Calculated properties

BaSrTi2O6 (I4mm) was studied in DFT-r2SCAN, where its average high-frequency dielectric constant ε∞ equals 5.50, its average polar optical phonon energy ħω_po equals 78 meV and its ⟨ħω_ph⟩ equals 39 meV. In the lab, Ba0.5Sr0.5TiO3 (alloy, Pm-3m) shows an electronic permittivity of 5.48 (298 K, square of refractive index, film deposited at 50% OMR, refractive index squared).
Zn2In2S5 (R3m) was studied in r2SCAN+rVV10 and r2SCAN, where its average high-frequency dielectric constant ε∞ equals 7.21.
rhombohedral HgCd4Se5 (#160) was studied in r2SCAN+rVV10 and r2SCAN, where its average high-frequency dielectric constant ε∞ equals 7.75.
Within DFT-r2SCAN, monoclinic Zn2AsPO7 (#8) is found to have an average high-frequency dielectric constant ε∞ of 3.23.
rhombohedral AgInS2 (#166) was studied in DFT-r2SCAN, where its average high-frequency dielectric constant ε∞ equals 9.46.